DFT results

r2SCAN+rVV10 predicts that Na3In2AlTe6 [I-42d] has a net moment of 0.00 μB/formula unit.

r2SCAN+rVV10 gives CuSi(OH)6 [P1] (remark: the magnetic order is undecided) a magnetic moment per formula unit of 1.00 μB.